crystal & symmetry & case & method & remark & result \\
\hline
Mg$_{2}$Ba$_{2}$B$_{2}$TeO$_{10}$ & Cmce & 600 K & DFT-r2SCAN & - & lattice thermal conductivity κ$_{L}$ 1.7 W/(m·K); κ$_{L}$ (isotopically pure) 1.7 W/(m·K); lattice thermal conductivity including grain-boundary scattering (100 nm grains) 1.6 W/(m·K); phonon thermal diffusivity 0.57 mm²/s; heat capacity at constant volume (C$_{v}$) 2.98 MJ/(m³ K); heat-capacity-weighted mean anharmonic linewidth relative to frequency (%) 5.8 \\
VCrS$_{3}$ & P2$_{1}$/m & 600 K & DFT-r2SCAN & - & lattice thermal conductivity κ$_{L}$ 5.2 W/(m·K); κ$_{L}$ (isotopically pure) 5.2 W/(m·K); lattice thermal conductivity including grain-boundary scattering (100 nm grains) 3.8 W/(m·K); phonon thermal diffusivity 2.3 mm²/s; heat capacity at constant volume (C$_{v}$) 2.30 MJ/(m³ K); heat-capacity-weighted mean anharmonic linewidth relative to frequency (%) 1.9 \\
HgCdTe2 & P3m1 & at 300 K & r2SCAN+rVV10 & - & lattice thermal conductivity κ$_{L}$ 0.93 W/(m·K); κ$_{L}$ (isotopically pure) 0.94 W/(m·K); lattice thermal conductivity including grain-boundary scattering (100 nm grains) 0.70 W/(m·K); phonon thermal diffusivity 0.80 mm²/s; heat capacity at constant volume (C$_{v}$) 1.17 MJ/(m³ K); heat-capacity-weighted mean anharmonic linewidth relative to frequency (%) 6.0 \\
Ba2CePtO6 & Fm-3m & at 600 K & DFT-r2SCAN & - & lattice thermal conductivity κ$_{L}$ 2.8 W/(m·K); κ$_{L}$ (isotopically pure) 2.8 W/(m·K); lattice thermal conductivity including grain-boundary scattering (100 nm grains) 2.4 W/(m·K); phonon thermal diffusivity 1.1 mm²/s; heat capacity at constant volume (C$_{v}$) 2.61 MJ/(m³ K); heat-capacity-weighted mean anharmonic linewidth relative to frequency (%) 4.5 \\
MnSbO4 & Cmmm & at 300 K & r2SCAN+U & - & a-axis phonon thermal conductivity κ$_{ph}$ 34 W/(m·K); lattice contribution to the b-axis thermal conductivity 12 W/(m·K); phonon thermal conductivity parallel to c 68 W/(m·K) \\
lead(IV) oxide (PbO$_{2}$) & Pnma & 300 K & DFT-r2SCAN & - & lattice thermal conductivity κ$_{L}$ 5.3 W/(m·K); κ$_{L}$ (isotopically pure) 5.3 W/(m·K); lattice thermal conductivity including grain-boundary scattering (100 nm grains) 3.9 W/(m·K); phonon thermal diffusivity 2.1 mm²/s; heat capacity at constant volume (C$_{v}$) 2.54 MJ/(m³ K); heat-capacity-weighted mean anharmonic linewidth relative to frequency (%) 3.4 \\
thiogallate-type cadmium thioaluminate & - & 600 K & DFT-r2SCAN & - & lattice thermal conductivity κ$_{L}$ 3.1 W/(m·K); κ$_{L}$ (isotopically pure) 3.1 W/(m·K); lattice thermal conductivity including grain-boundary scattering (100 nm grains) 1.8 W/(m·K); phonon thermal diffusivity 1.8 mm²/s; heat capacity at constant volume (C$_{v}$) 1.75 MJ/(m³ K); heat-capacity-weighted mean anharmonic linewidth relative to frequency (%) 2.6 \\
CaSn2O5 & Cmcm & at 300 K & DFT-r2SCAN & - & lattice thermal conductivity κ$_{L}$ 4.9 W/(m·K); κ$_{L}$ (isotopically pure) 4.9 W/(m·K); lattice thermal conductivity including grain-boundary scattering (100 nm grains) 3.6 W/(m·K); phonon thermal diffusivity 2.2 mm²/s; heat capacity at constant volume (C$_{v}$) 2.24 MJ/(m³ K); heat-capacity-weighted mean anharmonic linewidth relative to frequency (%) 3.1 \\
DyRbS$_{2}$ & R$\bar{3}$m & 300 K & r2SCAN+rVV10 & - & lattice thermal conductivity κ$_{L}$ 4.6 W/(m·K); κ$_{L}$ (isotopically pure) 4.7 W/(m·K); lattice thermal conductivity including grain-boundary scattering (100 nm grains) 3.3 W/(m·K); phonon thermal diffusivity 3.2 mm²/s; heat capacity at constant volume (C$_{v}$) 1.46 MJ/(m³ K); heat-capacity-weighted mean anharmonic linewidth relative to frequency (%) 1.6 \\
TiMnCa$_{2}$O$_{6}$ & P2$_{1}$/c & 300 K & r2SCAN+U & - & a-axis phonon thermal conductivity κ$_{ph}$ 6.9 W/(m·K); lattice contribution to the b-axis thermal conductivity 6.8 W/(m·K); phonon thermal conductivity parallel to c 7.2 W/(m·K) \\
MgBaS$_{2}$ & Pmmn & 600 K & r2SCAN+rVV10 & - & lattice thermal conductivity κ$_{L}$ 1.9 W/(m·K); κ$_{L}$ (isotopically pure) 1.9 W/(m·K); lattice thermal conductivity including grain-boundary scattering (100 nm grains) 1.4 W/(m·K); phonon thermal diffusivity 1.2 mm²/s; heat capacity at constant volume (C$_{v}$) 1.61 MJ/(m³ K); heat-capacity-weighted mean anharmonic linewidth relative to frequency (%) 5.5 \\
Sr4N2Se & Cmcm & at 300 K & DFT-r2SCAN & - & a-axis phonon thermal conductivity κ$_{ph}$ 1.8 W/(m·K); lattice contribution to the b-axis thermal conductivity 0.90 W/(m·K); phonon thermal conductivity parallel to c 1.3 W/(m·K) \\
Fe$_{8}$CoZn$_{3}$O$_{16}$ & P$\bar{4}$m2 & 300 K & r2SCAN+U & - & lattice thermal conductivity κ$_{L}$ 20 W/(m·K); κ$_{L}$ (isotopically pure) 20 W/(m·K); lattice thermal conductivity including grain-boundary scattering (100 nm grains) 8.0 W/(m·K); phonon thermal diffusivity 6.6 mm²/s; heat capacity at constant volume (C$_{v}$) 2.99 MJ/(m³ K); heat-capacity-weighted mean anharmonic linewidth relative to frequency (%) 1.9 \\
MnInGaS4 & R3m & at 600 K & r2SCAN+rVV10 & metallic, and in good metals electrons carry most of the heat; the lattice part leaves out scattering by electrons, so may be too high & a-axis phonon thermal conductivity κ$_{ph}$ 2.8 W/(m·K); lattice contribution to the b-axis thermal conductivity 2.8 W/(m·K); phonon thermal conductivity parallel to c 0.76 W/(m·K) \\
GaZnCuSe$_{3}$ & Cm & 600 K & DFT-r2SCAN & - & a-axis phonon thermal conductivity κ$_{ph}$ 3.5 W/(m·K); lattice contribution to the b-axis thermal conductivity 3.8 W/(m·K); phonon thermal conductivity parallel to c 3.3 W/(m·K) \\
gallium selenite (Ga$_{2}$(SeO$_{3}$)$_{3}$) & P6$_{3}$/m & 600 K & DFT-r2SCAN & - & lattice thermal conductivity κ$_{L}$ 2.7 W/(m·K); κ$_{L}$ (isotopically pure) 2.7 W/(m·K); lattice thermal conductivity including grain-boundary scattering (100 nm grains) 2.0 W/(m·K); phonon thermal diffusivity 1.2 mm²/s; heat capacity at constant volume (C$_{v}$) 2.14 MJ/(m³ K); heat-capacity-weighted mean anharmonic linewidth relative to frequency (%) 4.7 \\
Ag2FeGeSe4 & Pmn21 & at 300 K & DFT-r2SCAN & - & lattice thermal conductivity κ$_{L}$ 0.92 W/(m·K); κ$_{L}$ (isotopically pure) 0.93 W/(m·K); lattice thermal conductivity including grain-boundary scattering (100 nm grains) 0.64 W/(m·K); phonon thermal diffusivity 0.58 mm²/s; heat capacity at constant volume (C$_{v}$) 1.60 MJ/(m³ K); heat-capacity-weighted mean anharmonic linewidth relative to frequency (%) 4.7 \\
PtCa$_{3}$O$_{6}$ & R$\bar{3}$ & 300 K & DFT-r2SCAN & metallic, and in good metals electrons carry most of the heat; the lattice part leaves out scattering by electrons, so may be too high & a-axis phonon thermal conductivity κ$_{ph}$ 6.8 W/(m·K); lattice contribution to the b-axis thermal conductivity 6.8 W/(m·K); phonon thermal conductivity parallel to c 6.1 W/(m·K) \\
MoCrSiO$_{6}$ & P4$_{2}$nm & 600 K & r2SCAN+U & - & lattice thermal conductivity κ$_{L}$ 13 W/(m·K); κ$_{L}$ (isotopically pure) 13 W/(m·K); lattice thermal conductivity including grain-boundary scattering (100 nm grains) 8.3 W/(m·K); phonon thermal diffusivity 3.3 mm²/s; heat capacity at constant volume (C$_{v}$) 3.86 MJ/(m³ K); heat-capacity-weighted mean anharmonic linewidth relative to frequency (%) 1.8 \\
VAg$_{3}$SeS$_{3}$ & R3m & 300 K & r2SCAN+rVV10 & - & lattice thermal conductivity κ$_{L}$ 1.2 W/(m·K); κ$_{L}$ (isotopically pure) 1.2 W/(m·K); lattice thermal conductivity including grain-boundary scattering (100 nm grains) 0.82 W/(m·K); phonon thermal diffusivity 0.86 mm²/s; heat capacity at constant volume (C$_{v}$) 1.44 MJ/(m³ K); heat-capacity-weighted mean anharmonic linewidth relative to frequency (%) 5.4 \\
Pt$_{3}$Rb$_{2}$S$_{4}$ & Fmmm & 600 K & r2SCAN+rVV10 & - & a-axis phonon thermal conductivity κ$_{ph}$ 1.7 W/(m·K); lattice contribution to the b-axis thermal conductivity 1.5 W/(m·K); phonon thermal conductivity parallel to c 0.31 W/(m·K) \\
AuCrS2 & R-3m & at 300 K & DFT-r2SCAN & - & lattice thermal conductivity κ$_{L}$ 25 W/(m·K); κ$_{L}$ (isotopically pure) 25 W/(m·K); lattice thermal conductivity including grain-boundary scattering (100 nm grains) 11 W/(m·K); phonon thermal diffusivity 13 mm²/s; heat capacity at constant volume (C$_{v}$) 1.90 MJ/(m³ K); heat-capacity-weighted mean anharmonic linewidth relative to frequency (%) 0.88 \\
AlWO4 & C2/m & at 600 K & r2SCAN+U & - & a-axis phonon thermal conductivity κ$_{ph}$ 11 W/(m·K); lattice contribution to the b-axis thermal conductivity 19 W/(m·K); phonon thermal conductivity parallel to c 11 W/(m·K) \\
SnGaBa$_{2}$P & P2$_{1}$/m & 300 K & r2SCAN+rVV10 & - & a-axis phonon thermal conductivity κ$_{ph}$ 1.4 W/(m·K); lattice contribution to the b-axis thermal conductivity 4.0 W/(m·K); phonon thermal conductivity parallel to c 1.5 W/(m·K) \\
WCa$_{2}$SrN$_{4}$ & Pbca & 600 K & DFT-r2SCAN & - & a-axis phonon thermal conductivity κ$_{ph}$ 1.4 W/(m·K); lattice contribution to the b-axis thermal conductivity 1.1 W/(m·K); phonon thermal conductivity parallel to c 1.4 W/(m·K) \\
Ga$_{4}$Sb$_{3}$As & P$\bar{4}$3m & 600 K & r2SCAN+rVV10 & - & lattice thermal conductivity κ$_{L}$ 11 W/(m·K); κ$_{L}$ (isotopically pure) 11 W/(m·K); lattice thermal conductivity including grain-boundary scattering (100 nm grains) 5.4 W/(m·K); phonon thermal diffusivity 7.4 mm²/s; heat capacity at constant volume (C$_{v}$) 1.52 MJ/(m³ K); heat-capacity-weighted mean anharmonic linewidth relative to frequency (%) 1.4 \\
Bi$_{2}$Ni$_{4}$Ti$_{3}$Sb$_{2}$ & I$\bar{4}$2m & 300 K & DFT-r2SCAN & - & a-axis phonon thermal conductivity κ$_{ph}$ 8.3 W/(m·K); lattice contribution to the b-axis thermal conductivity 8.3 W/(m·K); phonon thermal conductivity parallel to c 7.8 W/(m·K) \\
Sr3MoO6 & R-3 & at 300 K & DFT-r2SCAN & - & a-axis phonon thermal conductivity κ$_{ph}$ 5.6 W/(m·K); lattice contribution to the b-axis thermal conductivity 5.6 W/(m·K); phonon thermal conductivity parallel to c 4.6 W/(m·K) \\
beta-chromium(III) phosphate & Cmcm & 300 K & r2SCAN+U & - & a-axis phonon thermal conductivity κ$_{ph}$ 41 W/(m·K); lattice contribution to the b-axis thermal conductivity 30 W/(m·K); phonon thermal conductivity parallel to c 30 W/(m·K) \\
Sn$_{2}$Mg$_{3}$Ba & C2/m & 300 K & DFT-r2SCAN & metallic, and in good metals electrons carry most of the heat; the lattice part leaves out scattering by electrons, so may be too high & lattice thermal conductivity κ$_{L}$ 2.1 W/(m·K); κ$_{L}$ (isotopically pure) 2.1 W/(m·K); lattice thermal conductivity including grain-boundary scattering (100 nm grains) 1.5 W/(m·K); phonon thermal diffusivity 1.5 mm²/s; heat capacity at constant volume (C$_{v}$) 1.37 MJ/(m³ K); heat-capacity-weighted mean anharmonic linewidth relative to frequency (%) 2.1 \\
Nb$_{2}$Se & C2/m & 600 K & DFT-r2SCAN & metallic, and in good metals electrons carry most of the heat; by r2SCAN, their part is 6.7 W/(m K) at 300 K; the lattice part leaves out scattering by electrons, so may be too high & lattice thermal conductivity κ$_{L}$ 3.4 W/(m·K); κ$_{L}$ (isotopically pure) 3.5 W/(m·K); lattice thermal conductivity including grain-boundary scattering (100 nm grains) 2.8 W/(m·K); phonon thermal diffusivity 1.6 mm²/s; heat capacity at constant volume (C$_{v}$) 2.17 MJ/(m³ K); heat-capacity-weighted mean anharmonic linewidth relative to frequency (%) 1.2 \\
CdHgO$_{2}$ & C2/m & 300 K & DFT-r2SCAN & - & a-axis phonon thermal conductivity κ$_{ph}$ 8.3 W/(m·K); lattice contribution to the b-axis thermal conductivity 8.7 W/(m·K); phonon thermal conductivity parallel to c 16 W/(m·K) \\